Computed values

monoclinic F2MnS6 (space group C2/m), 2D sheet, 1-layer-thick film
functional: HSE06+D3
remark: not the ground state
cleaving energy: 0.28 J m-2

monoclinic Ga4In2SeTe5 (space group Cm), 2D sheet, 2L
functional: rVV10
cleaving energy: 0.34 J m-2

Hf2SnS5Se (space group Cm), sheet, 2 layers
functional: PET-OMat-S+D3(BJ) (machine-learned potential)
cleaving energy: 0.37 J m-2

monoclinic Bi4GeSe8Sn (space group Cm), 2D sheet, 1-layer-thick film
functional: PET-MAD-S 1.6+D3(BJ) (machine-learned potential)
cleaving energy: 0.36 J m-2

monoclinic AlPS4 (space group C2/m), 2D sheet, 1-layer-thick film
functional: r²SCAN+D3(BJ)
cleaving energy: 0.29 J m-2

P2S3 (space group Pmn21), sheet, 1 layer
functional: r²SCAN+D3(BJ)
cleaving energy: 0.21 J m-2

monoclinic SSeSi (space group P2_1/c), 2D sheet, 3L
functional: rVV10
cleaving energy: 0.29 J m-2

Hf4TiSSe9 (space group Cm), sheet, 1 layer
functional: HSE06+D3
cleaving energy: 0.25 J m-2

monoclinic ordered Sb2S0.5Te2.5 (space group Cm), 2D sheet, 2L
functional: SevenNet-0+D3(BJ) (machine-learned potential)
cleaving energy: 0.42 J m-2

trigonal InSbSe3 (space group P3m1), 2D sheet, 2L
functional: HSE06+D3
cleaving energy: 0.25 J m-2

HfSTe (space group P2/m), sheet, 1 layer
functional: BEEF-vdW
cleaving energy: 0.22 J m-2

monoclinic Ta2TiPt2Se10 (tantalum titanium platinum selenide) (space group Cm), 2D sheet, 2L
functional: r²SCAN+D3(BJ)
cleaving energy: 0.46 J m-2